Simulation summary

hexagonal LiBaSb(0001) [P6₃/mmc], terminated by half a layer of Ba, with LiSb beneath, from the bulk band edges
functional: r²SCAN+rVV10
remark: The ionisation energy lies outside the usual range, so it may be wrong
surface electron affinity: 0.6 eV

tetragonal Ra₃TiO₅ [I4/mcm]
functional: hybrid DFT (HSE06)
calculated band gap: 4.2 eV

monoclinic Ba₃NF₃ [P2₁/m]
functional: DFT (r2SCAN)
energy above hull: 41 meV/atom
cohesive energy: 4.81 eV/atom
density: 5.02 g/cm³

orthorhombic InGa₅PAs₅ [Pmm2], on the lattice of InGa5PSb5
functional: DFT (r2SCAN)
mean distance to the nearest neighbour: 2.622 Å
mean distance from the As site to its 4 nearest neighbours: 2.652 Å

monoclinic Y₂WCrSi₂C [Cm]
functional: DFT (r2SCAN)
field gradient Vzz (W): -23.9 ×10²¹ V/m²
field gradient's asymmetry (W): 0.55
field gradient Vzz (Cr): -4.19 ×10²¹ V/m²
field gradient's asymmetry (Cr): 0.42
quadrupole coupling size (Cr): 15.2 MHz
highest NQR line (Cr): 7.83 MHz

hexagonal AcHgTl [P6₃mc]
functional: DFT (PBEsol)
formation energy: -0.5 eV/atom

TaWMo [Amm2]
functional: WC
density of states within about 0.2 eV of the Fermi level: 0.471 states/eV per atom

PrMg12 [I4/mmm]
functional: DFT (r2SCAN)
absorption of a small sphere in water (400 to 700 nm): 8.8 μm²/μm³
absorption of a small sphere in water (700 to 1350 nm): 2.8 μm²/μm³